First-principles data

We ran DFT-r2SCAN on ν-DyBO3 and found that its Pugh's ratio B/G is 1.86, its compressional wave velocity is 5.39 km/s, its v_t is 3.02 km/s, its average sound speed v_avg is 3.36 km/s, its characteristic Debye temperature Θ is 449 K and its minimal lattice thermal conductivity (k_min) is 1.3 W/m·K.
When cubic ZrO2 (111) on top of NaScO2 (0001) is calculated with r²SCAN+rVV10, the separation work is 0.38 J/m², the minimum atom–atom distance between film and substrate is 2.40 Å and the interfacial dipole is 1.03 eV.
We ran PBEsol+DMFT at 600 K on rhombohedral SnRhIn6Cu8O16 (space group R-3m, rhombohedral) (double counting: following, bands: pbesol, kelvin: 600) and found that its DMFT magnetic-ion character of the band-edge states (lesser of the two edge values, 0 if there is no gap or a broad band defines it) is 0.00 %.
We ran DFT-r2SCAN on rhombohedral IrMgBa3O6 (space group R-3c, rhombohedral) and found that its band-gap shift per unit pressure is -9.4 meV/GPa, its computed band-gap deformation potential dE_g/d ln V is 1.02 eV, its computed volume deformation potential of the minimum direct band gap is 0.53 eV, its volume dependence of the magnetic moment, ∂ln m/∂ln V is 0.09 and its hydrostatic bulk modulus is 108 GPa.
When tetragonal IrNbTa2 (space group P4_2/mmc, tetragonal) is calculated with DFT-HSE06 (remark: doubtful: it includes the strain energy of another functional's geometry), the ΔE_f is -0.59 eV per atom.
We ran r²SCAN+rVV10 on I4/mmm TiAl3(001) on Fm-3m GeTe(100) (remark: this method failed a lab check: work of separation) and found that its separation work is 2.07 J/m².
We ran r²SCAN with HSE06 band edges on O vacancy in BaMo3O10 (space group P21/c) (site 4e at 0.11 0.61 0.66, in the growth that favours it most) (remark: further charges may be stable) and found that its defect formation energy ΔH_D,q (q = +2, E_F = E_V) is -4.02 eV and its defect formation energy ΔH_D,q (q = +1, E_F = E_V) is -1.15 eV.
When hexagonal HgP2 (space group P6_3/mmc, hexagonal) (temperature: 600, bands: hse06, carriers: holes, doping: 21) is calculated with phonons at Γ and the response to a field (r²SCAN+rVV10), the static dielectric constant used in AMSET is 19.7 and the effective polar optical phonon energy is 5 meV.
We ran DFT-r2SCAN on tetragonal NiCoZrSi2 (space group I-4m2, tetragonal) and found that its atomic volume is 13.6 Å³ per atom.
We ran r²SCAN+U on MnS3O9 (space group Cc) and found that its atomic volume is 14.7 Å³ per atom.
We ran DFT-r2SCAN on La3Ni2Pd2Si4 (space group Immm) and found that its ΔE_f is -0.85 eV per atom.
When cubic CoU (space group I2_13, cubic) is calculated with DFT-r2SCAN, the ε″ (interband, 3 eV) is 29 and the ε″ (interband, 5 eV) is 13.
When Te on N's site in ZnGeN2 (space group I-42d) is calculated with the study of a defect (r²SCAN, against HSE06's band edges), the E_f(defect) at E_F = (E_V + E_C)/2 for the most favorable chemical potentials is 4.95 eV.
We ran DFT-r2SCAN on WMoMn2P4 (space group P-6m2) and found that its main component V_zz of the EFG tensor at W is -10.4 ×10²¹ V/m², its η of the EFG at W is 0.00, its main component V_zz of the EFG tensor at Mo is -3.00 ×10²¹ V/m², its η of the EFG at Mo is 0.00, its Mo NQCC (absolute value) is 1.60 MHz and its Mo NQR frequency ν_NQR (highest line) is 0.479 MHz.
When NdAl2Ge2 (space group P-3m1) is calculated with DFT-r2SCAN, the average atomic basin volume of neodymium from Bader analysis is 21.4 Å3, the average atomic basin volume of aluminum from Bader analysis is 9.5 Å3 and the average atomic basin volume of germanium from Bader analysis is 34.1 Å3.
When tetragonal Au9Ag2Mg (space group P4/mmm, tetragonal) is calculated with DFT-r2SCAN, the optical reflectivity R at 450 nm is 44 %, the optical reflectivity R at 550 nm is 73 %, the optical reflectivity R at 633 nm is 89 % and the optical reflectivity R at 650 nm is 90 %.
When monoclinic SnCaBa2Se4 (space group P2/m, monoclinic) is calculated with r²SCAN+rVV10, the elastic stiffness constant C11 is 79.2 GPa, the elastic stiffness constant C12 is 25.5 GPa, the elastic stiffness constant C13 is 35.9 GPa, the elastic stiffness constant C22 is 76.6 GPa, the elastic stiffness constant C23 is 35.1 GPa and the elastic stiffness constant C33 is 70.5 GPa.
When triclinic MgCuP2O7 (space group P-1, triclinic) is calculated with DFT-r2SCAN, the volume dependence of the magnetic moment, ∂ln m/∂ln V is -0.08 and the hydrostatic bulk modulus is 48.4 GPa.
We ran r²SCAN+U on trigonal Rb2UP2O8 (space group P-3, trigonal) and found that its opposite-spin valence band edge below the VBM is 1.99 eV and its spin splitting between the conduction band edges is 0.77 eV.
We ran DFT-r2SCAN on PtP2O6 (space group Pmna) and found that its elastic stiffness constant C11 is 153 GPa, its elastic stiffness constant C12 is 50.5 GPa, its elastic stiffness constant C13 is 19.4 GPa, its elastic stiffness constant C22 is 72.8 GPa, its elastic stiffness constant C23 is -10.2 GPa and its elastic stiffness constant C33 is 67.4 GPa.
We ran r²SCAN+U on trigonal ScCoAgCl6 (space group P-31c, trigonal) and found that its distance to the convex hull is 12 meV/atom and its ρ is 3.39 g cm⁻³.
When tetragonal Al5Lu2GdO12 (space group I4_1/acd, tetragonal) is calculated with PBEsol, at the ground state's structure, the estimated depth of the Ce³⁺ 5d level below the conduction band edge is 0.67 eV.
We ran DFT-r2SCAN on Na4Pt3 (space group P6/mmm) and found that its intraband plasma frequency is 4.98 eV, its root-mean-square Fermi velocity is 7.86 ×10⁵ m/s, its product of electrical resistivity ρ and carrier mean free path λ is 17.4 ×10⁻¹⁶ Ω m², its minimum unscreened plasma frequency is 3.68 eV, its largest intraband plasma frequency is 5.52 eV and its resistivity × MFP along the best axis is 15.0 ×10⁻¹⁶ Ω m².
When trigonal Cu2SrS2 (space group P-3m1, trigonal) is calculated with AFQMC on cohesion (against r²SCAN), the change in cohesive energy on going from DFT to auxiliary-field QMC is -0.13 eV per atom.
When tetragonal GaHfCo2 (space group P4/mmm, tetragonal) is calculated with DFT-r2SCAN, the magnetic moment on the cobalt atom is 0.83 μ_B and the magnetic moment on the hafnium atom is -0.20 μ_B.
When the (001) surface of FeNi2 (space group C2/m) (ending in Fe over Ni and, on the other side, ending in Ni over Fe) is calculated with DFT-r2SCAN, the surface energy averaged over both terminations is 2.66 J/m² and the mean direction-averaged surface stress (tensile positive) is 2.1 N/m.
We ran DFT-r2SCAN on monoclinic Cu2GeS3 (space group Cc) and found that its band-gap shift per unit pressure is 45.4 meV/GPa, its computed band-gap deformation potential dE_g/d ln V is -3.73 eV, its computed volume deformation potential of the minimum direct band gap is -3.73 eV and its hydrostatic bulk modulus is 82.1 GPa.
We ran DFT-r2SCAN on YZr3N4 (space group Pm-3m) and found that its ρ_ph(300 K) along the best-conducting direction (r2SCAN, SOC-corrected where applicable) is 16.88 uOhm cm.
We ran r²SCAN with HSE06 band edges on the Ru/BeTe (110) interface (remark: this method failed a lab check: a barrier's change between two contacts on one III–V crystal; this method failed a lab check: a barrier's change between two nitrides or other such compounds on Si or Ge) and found that its n-type Schottky barrier is 1.43 eV and its p-type Schottky barrier is 0.979 eV.
When Tl2SrTiSe4 (space group P21212) is calculated with DFT-HSE06, the computed E_g^dir is 2.49 eV and the bandgap calculated with spin–orbit coupling (SOC) is 2.16 eV.
We ran r²SCAN+rVV10 with HSE06 band edges on Dy (10-11) on top of BAs (110) (remark: this method failed a lab check: a barrier's change between two metals on one substrate; 4f levels left out) and found that its n-type Schottky barrier is 1.31 eV and its p-type Schottky barrier is 0.44 eV.
When Hf3Se2 (space group I4/mmm) is calculated with r²SCAN+D4, the net magnetic moment μ is 0.00 μ_B/atom.